In experiments on LiCoO2 (R-3m), a = 2.81, c = 14.072 Å (powder, annealed at 900 C with 0.3 wt% MgCO3, Mg near surface, XRD). At the B3LYP level, HT-lithium cobalt oxide shows a lattice constant a of 2.828 Å and a lattice constant c of 14.112 Å.

At the HSE06 hybrid DFT level, LaYO2Br2 [P4mm] shows a theoretical band gap of 5.35 eV.

According to rVV10, carbon dioxide [Pbcn] (under 3 GPa pressure) has an electron effective mass of 0.75 electron masses.

According to r2SCAN+U, W3O8 [P2/c] has an electron mass (at 24° from the normal to the bc plane) of 5.6 m_e, an electron mass (along b) of 7.7 m_e and an electron mass (at 5° from [10−1]) of 18 m_e.

At the r2SCAN meta-GGA level, Sr2NiRuIn4 [Amm2] shows a bulk modulus of 52 GPa.

According to r2SCAN + SOC, Sr3Zn2P4 [C2/m] (remark: The undoped crystal's own electrons and holes change the coefficient by 10 μV/K or more up to 10²⁰ per cm³ at 300 K, up to 10²⁰ at 600 K and up to 10²⁰ at 900 K, and the second set's often at heavier doping and lower temperature too. Those values, of which some even have their sign reversed, hang on the overlap, and on giving electrons and holes the same relaxation time. r2SCAN can close a real gap. HSE06 gives these bands a gap of 0.26 eV) has a undoped carriers of each sign (300 K) of 5.1e+19 per cm³, a undoped carriers of each sign (600 K) of 8.7e+19 per cm³ and a undoped carriers of each sign (900 K) of 1.3e+20 per cm³.

At the HSE06 hybrid DFT level, AgPuH2Cl8 [P-1] shows a theoretical band gap of 1.37 eV.

According to r2SCAN+U, LiSrLa3MnO8 [Amm2] has an electron mass (along c) of 3.5 m_e, an electron mass (along b) of 7.3 m_e and an electron mass (along a) of 8.2 m_e.

According to r2SCAN meta-GGA, CaLu2O4 [Pnma] has an electron Frohlich coupling of 3.25, an electron polaron binding of 186 meV, an electron polaron mass of 1.6 m_e, a hole Frohlich coupling of 5.77 and a mean longitudinal polar phonon of 55 meV.

At the r2SCAN meta-GGA level, TeSe [P1] (remark: signs depend on the cell's orientation) shows a second-harmonic coefficient (d11) of 478 pm/V, a second-harmonic coefficient (d12) of -385 pm/V, a second-harmonic coefficient (d14) of 62.6 pm/V, a second-harmonic coefficient (d22) of -58.2 pm/V, a second-harmonic coefficient (d13) of 23.4 pm/V and a second-harmonic coefficient (d16) of -17.2 pm/V.

At the r2SCAN meta-GGA level, WNi9Si2 [P4/mmm] shows a width of hyperbolic range of 0.00 eV and a mean interband ε2 from 800 to 2500 nm of 48.

At the r2SCAN meta-GGA level, Al3NbO7 [Cmcm] shows a volume of 12.4 Å³ per atom.